Simulation summary

According to r2SCAN, GaCr₂Ge [#115] has a cell volume V (Z = 18) of 1094 Å³.

At the r2SCAN level, Zn₅Co₅Y₂ [#47] shows a cell volume V of 180.1 Å³ and a number of formula units Z of 1.

At the PET-OMat-S (machine-learned potential) level, GaAl3As2PSb [Cm] shows a cell volume V (16 atoms) of 390.7 Å³ and a volume per atom of 24.42 Å³.

According to r²SCAN+rVV10, Sn₂InTe₂Br [#63] has a cell volume V (24 atoms) of 752.4 Å³ and a volume per atom of 31.35 Å³.

At the PBE level, β-Ge₃N₄ shows a cell volume V (Z = 2) of 178.1 Å³.

According to r2SCAN, CuKF₄ [#140] has a cell volume V of 366.7 Å³ and a number of atoms in the cell of 24.

At the PBEsol level, Cu₂YLiP₂ [#164] shows a cell volume V of 86.82 Å³ and a number of atoms in the cell of 6.

According to r²SCAN+rVV10, In₂PbF₄ [#139] has a cell volume V of 257.7 Å³ and a number of formula units Z of 2.

According to PBE, BiRu₃Hf₃As₂ [#143] has a cell volume V (9 atoms) of 160.7 Å³.

According to r2SCAN, Zr₄MgO₉ [#12] has a cell volume V (Z = 4) of 660.8 Å³.

At the optPBE-vdW level, Hg₃Se₂Te [#156] shows a cell volume V of 199.9 Å³ and a number of formula units Z of 1.

At the rVV10 level, PtSn₂Hf₂S₁₀ [#164] shows a cell volume V of 335.9 Å³, a number of formula units Z of 1 and a volume per atom of 22.40 Å³.

At the r²SCAN+D3(BJ) level, Ag₂Ca₂Te₂ICl [#12] shows a cell volume V (32 atoms) of 957.3 Å³ and a volume per atom of 29.92 Å³.

According to vdW-DF3-opt2, BiAs [#160] has a cell volume V (hexagonal axes) of 168.5 Å³ and a number of atoms in the cell of 6.

At the r2SCAN level, Cr₂Na₂AsS₆ [#12] shows a cell volume V of 432.3 Å³ and a number of formula units Z of 2.

According to LDA, spinel Al₂CdO₄ has a cell volume V (56 atoms) of 573.4 Å³ and a volume per atom of 10.24 Å³.

At the revTPSS level, In₃Ag₇ [#5] shows a cell volume V of 361.2 Å³ and a number of formula units Z of 2.

At the MACE-MPA-0 (machine-learned potential) level, AlLa₂Si₂ [#71] shows a cell volume V (Z = 2) of 230.7 Å³ and a volume per atom of 23.07 Å³.

According to MACE-MPA-0 (machine-learned potential), GeSi₇ [#6] has a cell volume V (16 atoms) of 332.1 Å³.

At the r2SCAN level, Li2ZnS2 [P3m1] shows a cell volume V of 82.60 Å³, a number of atoms in the cell of 5 and a volume per atom of 16.52 Å³.

According to r²SCAN+rVV10, YWB4 [Pbam] has a cell volume V (24 atoms) of 253.2 Å³.

At the PBE+U level, MnCoPt2O6 [Cmmm] shows a cell volume V (20 atoms) of 231.8 Å³.

At the r2SCAN level, Ti₃Nd₂BaO₁₀ [#11] (remark: it relaxed far from the starting structure) shows a cell volume V of 841.6 Å³ and a number of atoms in the cell of 64.

According to LDA, L12 LaTl3 [Pm-3m] has a cell volume V (4 atoms) of 105.8 Å³.